First-principles data

r2SCAN+U predicts that Mn$_{2}$PtO$_{6}$ (No. 60) has a formation energy of -1.44 eV per atom. r2SCAN+rVV10 gives rocksalt dysprosium monobismuthide a states at Fermi level with spin-orbit coupling of 0.15 per eV per atom. phonons at Γ and the response to a field (r2SCAN+rVV10) gives SnGe$_{4}$Te$_{4}$Se (No. 160) a static permittivity, as AMSET was given it of 84.1 and a polar phonon's effective energy of 19 meV. DFT-r2SCAN predicts that YHfCu$_{4}$ (No. 123) has a mean interband ε2 from 800 to 2500 nm of 24. DFT-r2SCAN predicts that CuAu-I GaAlAs$_{2}$ has a density of 4.48 g/cm³, an energy above competing phases of 4 meV/atom and a cohesive energy of 3.58 eV/atom. MACE-MPA-0 (machine-learned potential) predicts that CoCu$_{3}$Pt$_{4}$ (No. 123) has a bulk modulus of 191 GPa. DFT-r2SCAN predicts that BaSr$_{2}$Y$_{6}$O$_{12}$ (No. 174) (at 300 kelvin) has a median free path (heat carriers) of 8.7 nm, a median speed (heat carriers) of 2.7 km/s and a median lifetime (heat carriers) of 3.6 ps. DFT-r2SCAN gives BaCaGa$_{2}$Al$_{2}$ (No. 164) a mean Bader charge (Ba) of 1.18 e, a mean Bader charge (Ca) of 1.40 e, a mean Bader charge (Ga) of -1.96 e and a mean Bader charge (Al) of 0.67 e. r2SCAN+rVV10 with HSE06 band edges gives O on Sb's site in CdSnSbP (Cc) a transition level above valence band (+1/-1) of 0.37 eV and a transition level below conduction band (+1/-1) of 0.22 eV. DFT-r2SCAN predicts that a-Co-B-Hf (18 at.% B and 16 at.% Hf, balance Co) (remark: a learned potential made the glass) has a harmonic heat capacity (100 K) of 0.179 J/(g K), a harmonic heat capacity (150 K) of 0.241 J/(g K), a harmonic heat capacity (200 K) of 0.277 J/(g K), a harmonic heat capacity (250 K) of 0.300 J/(g K), a harmonic heat capacity (300 K) of 0.315 J/(g K) and a harmonic heat capacity (400 K) of 0.332 J/(g K). r2SCAN with HSE06's shift gives melt-quenched amorphous Si$_{0.663}$C$_{0.337}$:H (11 at.% H, ρ = 2.535 g/cm³) (remark: a learned potential made the glass; this method failed a lab check: refractive index) a refractive index at 633 nm of 3.209. DFT-r2SCAN predicts that Nb$_{3}$Ni$_{2}$ (No. 139) has a states at the Fermi level of 0.85 per eV per atom. DFT-r2SCAN gives Mn$_{5}$Ge$_{3}$ (No. 140) a nearest neighbours (Mn–Ge) of 2.52 Å and a nearest neighbours (Ge–Ge) of 2.57 Å. DFT-r2SCAN gives LaSc$_{5}$Al$_{4}$ (No. 123) a states at the Fermi level per eV per atom of its element (La 5d) of 0.89, a states at the Fermi level per eV per atom of its element (La 4f) of 0.15, a states at the Fermi level per eV per atom of its element (Sc 3d) of 0.61 and a states at the Fermi level per eV per atom of its element (Al 3p) of 0.10. HSE06+D3(BJ) predicts that C12H12S4 (P21/c) (at 6 GPa) has a mean electron effective mass of 4.14 electron masses. DFT-PBEsol gives Cs$_{4}$TiO$_{4}$ (cesium orthotitanate) (No. 12) a formation energy of -1.72 eV per atom. DFT-r2SCAN predicts that AgCrHfS$_{4}$ (No. 8) has a rms displacement along one axis at 298 K (Ag) of 0.209 Å, a rms displacement along one axis at 298 K (Cr) of 0.086 Å, a rms displacement along one axis at 298 K (Hf) of 0.096 Å and a rms displacement along one axis at 298 K (S) of 0.091 Å. r2SCAN+rVV10 gives ThCdNAs (No. 166) (ε_[11$\bar{2}$0] = +1.5%, uniaxial) a volume of 20.8 Å³ per atom. HSE06+SOC predicts that the Al$_{0.5}$In$_{0.5}$As/AlSb$_{0.5}$As$_{0.5}$ heterojunction, pseudomorphic on In$_{0.9375}$Ga$_{0.0625}$P(001) has an electron barrier from the first layer into the second of 0.362 eV, a hole barrier from the first layer into the second of -0.283 eV, a theoretical first layer's gap of 1.453 eV and a theoretical second layer's gap of 1.532 eV. As measured, PbB4O7 (Pmn21) has a formation enthalpy of -2858 kJ/mol (298 K). RPBE gives PbB$_{4}$O$_{7}$ (lead tetraborate) (No. 31) a formation energy of -2.06 eV per atom. DFT-r2SCAN predicts that MnAl$_{2}$ (No. 62) has an interband ε2 (0.5 eV) of 62, an interband ε2 (0.75 eV) of 46, an interband ε2 (1 eV) of 36, an interband ε2 (1.25 eV) of 36, an interband ε2 (1.5 eV) of 30 and an interband ε2 (2 eV) of 24. DFT-r2SCAN gives NaEuMnH$_{6}$ (No. 216) an energy above hull of 0.0 meV/atom, a cohesive energy of 2.64 eV/atom and a density of 4.18 g/cm³. r2SCAN+rVV10 predicts that C$_{10}$H$_{5}$ClF$_{2}$N$_{2}$OS (No. 2) has an electron mass (at 30° from [111]) of 2.7 m_e, an electron mass (at 6° from [1−1−1]) of 12 m_e and an electron mass (at 23° from b) of 48 m_e. r2SCAN with HSE06 band edges gives Sb on Zr's site in ZrF4 (P21/c) (in the growth that favours it most) a formation energy with Fermi level at valence band top (charge +1) of -3.16 eV, a formation energy with Fermi level at valence band top (charge 0) of 1.49 eV and a formation energy with Fermi level at valence band top (charge -1) of 5.60 eV.